Computed values

| Compound | Space group | Case | Method | Activation energy for migration solely on the moving element's own sublattice [eV] |
|---|---|---|---|---|
| CuHg2GaSe4 | I-4, no. 82 | copper vacancy diffusion, path: the easiest | r²SCAN+rVV10 on a learned potential's paths | 1.12 |